Calculated properties

According to LDA, GeSi4 (space group I-4m2) (at 0.5 GPa) has a calculated smallest direct gap of 0.441 eV.
According to HSE12s, a two-dimensional crystal of Sb₂S₂Te (two layers, parallel, S over S) has a calculated smallest direct gap of 1.499 eV.
At the DD-RSH-CAM level, Ba₂STe (space group P4/mmm, No. 123) shows a calculated smallest direct gap of 2.939 eV.
According to PBEsol+U, AuVF₆ (space group R-3, No. 148) (+1% uniaxial strain along [0001]) has a calculated smallest direct gap of 0.931 eV.
At the HSE06 level, MgSnGe₂O₆ (space group C2/c, No. 15) shows a calculated smallest direct gap of 3.333 eV.
At the evGW0@PBEsol level, RbScO2 (space group P63/mmc) (at 1.5 GPa) shows a calculated smallest direct gap of 6.301 eV.
According to HISS, In₃GaPSb₃ (11-20) (space group R3m, No. 160) (4.4 Å film) has a calculated smallest direct gap of 2.206 eV.
According to SOGGA11-X, MoSnS₄ (space group I-4, No. 82) (remark: doubtful) has a calculated smallest direct gap of 1.152 eV.
At the r2SCAN level, TiGeO₄ (space group Pmn2₁, No. 31) shows a calculated smallest direct gap of 2.103 eV.
According to HSE06, SnZn₄SSe₄ (space group R3m, No. 160) has a calculated smallest direct gap of 1.368 eV and a hole mass (harmonic mean over directions) of 0.444 m_e.
According to LDA, Pb₄S₃Se (010) (space group P2₁/m, No. 11) (6.3 Å film) has a calculated smallest direct gap of 1.137 eV.
At the HSE06 level, B-type Sc2O3 (space group C2/m) shows a calculated smallest direct gap of 5.542 eV. When Sc2O3 (Ia-3) is measured, the band gap is 6.0 eV (approximate).
According to HSE06, In3GaAlN5 (space group R3m) (+3% biaxial strain in the (10-10) plane, other dimensions held) has a calculated smallest direct gap of 0.953 eV, an energy relative to the unstrained cell of 28.22 meV/atom and a mean in-plane stress, positive in tension of 10.38 GPa.
According to GW (G0W0@HSE06), Rb₂NaAsCl₆ (space group Fm-3m, No. 225) has a calculated smallest direct gap of 5.497 eV and a median energy of the optical transitions of 10.90 eV.
According to PBEsol, MgCd2SnO4 (space group Imm2) has a calculated smallest direct gap of 1.130 eV.
At the HSE06 level, yttrium chloride (YCl₃) (space group P6₃/m, No. 176) shows a calculated smallest direct gap of 5.395 eV.